Computed values

Compound; Symmetry; Theory; Result
LaMgGa4; P6/mmm, no. 191; r2SCAN; "field gradient Vzz (La) -2.36 ×10²¹ V/m²; field gradient's asymmetry (La) 0.00; quadrupole coupling size (La) 11.8 MHz; highest NQR line (La) 2.52 MHz; field gradient Vzz (Mg) -0.47 ×10²¹ V/m²; field gradient's asymmetry (Mg) 0.00"
NaBa4B10O18BrF2; P21/c, no. 14; r2SCAN; "field gradient Vzz (Na) -1.68 ×10²¹ V/m²; field gradient's asymmetry (Na) 0.36; quadrupole coupling size (Na) 4.21 MHz; highest NQR line (Na) 2.15 MHz; field gradient Vzz (Br) -9.07 ×10²¹ V/m²; field gradient's asymmetry (Br) 0.18"
Sc2Rh2Zn; Immm, no. 71; r2SCAN; "field gradient Vzz (Sc) -2.71 ×10²¹ V/m²; field gradient's asymmetry (Sc) 0.07; quadrupole coupling size (Sc) 14.4 MHz; highest NQR line (Sc) 3.09 MHz; field gradient Vzz (Rh) -14.3 ×10²¹ V/m²; field gradient's asymmetry (Rh) 0.99"
GdPS4; I41/acd; r2SCAN; "field gradient Vzz (P) 0.37 ×10²¹ V/m²; field gradient's asymmetry (P) 0.83"